SrEu(CN2)I2 (Cm) was studied in r²SCAN, where its electron effective mass parallel to the layers equals 0.73 m_e, its electron effective mass for density of states calculations equals 0.54 m_e, its N_C (300 K) equals 1e+19 per cm³, its gap to the next-higher conduction band in the same spin channel equals 0.23 eV, its energy of the opposite-spin conduction band minimum above the CBM equals 0.19 eV and its m*_DOS,h equals 24 m_e.

Within r2SCAN+rVV10, PaSnI6 (C2/m) is found to have an electron effective mass parallel to the layers of 2.7 m_e, an electron effective mass for density of states calculations of 6.8 m_e, a N_C (300 K) of 4.4e+20 per cm³, a gap to the next-higher conduction band in the same spin channel of 0.06 eV, a m*_DOS,h of 21 m_e and a hole effective density of states (Nv) at 300 K of 2.4e+21 per cm³.

MnCl2F (C2/m) was studied in r2SCAN+U, where its electron effective mass parallel to the layers equals 0.78 m_e, its electron effective mass for density of states calculations equals 0.93 m_e, its N_C (300 K) equals 2.2e+19 per cm³, its gap to the next-higher conduction band in the same spin channel equals 3.13 eV, its hole effective mass m_p* equals 4.9 m_e and its in-plane hole effective mass equals 3.3 m_e.

PtSnSe4 (P2/m) was studied in r2SCAN+rVV10, where its electron effective mass parallel to the layers equals 0.77 m_e, its electron effective mass for density of states calculations equals 2.0 m_e, its N_C (300 K) equals 7.3e+19 per cm³, its energy difference between the first and second conduction bands equals 0.37 eV, its hole effective mass m_p* equals 0.46 m_e and its in-plane hole effective mass equals 1.3 m_e.